SnAg2Cs2S4 [P4_2/mcm] by r2SCAN+rVV10 -> mean Bader charge (Cs) 0.82 e, mean Bader charge (Ag) 0.34 e, mean Bader charge (Sn) 1.57 e, mean Bader charge (S) -0.97 e
C4H12N2O9SU [C2/m] by r2SCAN+rVV10 -> mean Bader charge (N) -0.08 e, mean Bader charge (H) 0.09 e, mean Bader charge (U) 3.11 e, mean Bader charge (C) 0.24 e, mean Bader charge (O) -1.00 e, mean Bader charge (S) 4.09 e
InAu2AgBa [I-4m2] by r²SCAN -> mean Bader charge (Ba) 1.35 e, mean Bader charge (Ag) -0.10 e, mean Bader charge (Au) -0.85 e, mean Bader charge (In) 0.45 e
TiTa6C3S6 [C2/m] by r²SCAN -> mean Bader charge (Ti) 1.59 e, mean Bader charge (Ta) 1.85 e, mean Bader charge (C) -2.05 e, mean Bader charge (S) -1.09 e